- Tl2PbCrCl6 (P-1): r2SCAN+U+rVV10 electron DOS effective mass 5.5 m_0, N_C (300 K) 3.3e+20 cm^-3, energy distance to the next-lowest conduction band with the same spin orientation 0.87 eV, effective mass of holes 4.1 m_0, hole density-of-states effective mass 3.9 m_0, N_v at room temperature 1.9e+20 cm^-3
- Sr2HoNbO6 (P21/c), calculated at 300 K: r²SCAN third-order anharmonic force in classically sampled thermal configurations as a percent of the harmonic force 15, percent of heat-carrying phonon scattering due to four-phonon processes 12, percentage of lattice thermal conductivity from wave-like tunnelling 17
- CrPa4O10 (P-1): r²SCAN DOS(E_F) 0.34 per eV per atom
- Ca6Mg3Al (P21/m): r²SCAN (remark: metallic, and in good metals electrons carry most of the heat) Pugh's ductility index (B/G) 2.08, speed of longitudinal sound waves 4.78 km/s, transverse sound velocity 2.59 km/s, average sound speed v_avg 2.89 km/s, Debye temp. 270 K, minimum phonon thermal conductivity 0.55 W/mK
- TlPuBr5 (C2/c): r2SCAN+rVV10 site-resolved magnetic moment (Pu) 4.03 μB
- TiSn2O6 (P42/mnm), electron transport: r2SCAN + spin-orbit coupling thermopower S with 1e+18 carriers/cm³ at 900 K -678 μV/K, thermopower S with 1e+19 carriers/cm³ at 900 K -481 μV/K, thermopower S with 1e+20 carriers/cm³ at 900 K -288 μV/K, thermopower S with 1e+21 carriers/cm³ at 900 K -129 μV/K
- TiGaAl2 (P4/mmm): r²SCAN (remark: metallic, and in good metals electrons carry most of the heat) Pugh's ductility index (B/G) 1.69, speed of longitudinal sound waves 6.66 km/s, transverse sound velocity 3.83 km/s, average sound speed v_avg 4.25 km/s, Debye temp. 510 K, minimum phonon thermal conductivity 1.3 W/mK
- Ca3Al2As4 (Pnnm): r²SCAN electric field gradient V_zz at Al -0.82 ×10²¹ V/m², electric field gradient asymmetry η at the aluminum nucleus 0.60, magnitude of the Al quadrupole coupling constant 2.92 MHz, position of the highest-frequency peak in the aluminum NQR spectrum 0.826 MHz